First-principles data

crystal  symmetry  case  theory  photodetector bandwidth [GHz]  quantum efficiency under 193 nm illumination [%]  product of 3 dB bandwidth and QE [GHz]  saturation photocurrent per unit area [A/cm²]
Sc3InO6  Pcca  wavelength: 193, thickness: 1200, diameter: 40, bias: 3, gap: HSE06, bands: semilocal  a photodiode's simulation (drift-diffusion, with HSE06's gap and AMSET on r²SCAN's bands)  13.19  100  13.19  2182.6